Simulation summary

Ti3AuO (Cmcm)
functional: DFT-r2SCAN
Fermi-level DOS projected onto Ti 3d orbitals (per eV per Ti atom): 0.92
Fermi-level DOS projected onto Au 5d orbitals (per eV per Au atom): 0.14
Fermi-level DOS projected onto O 2p orbitals (per eV per O atom): 0.020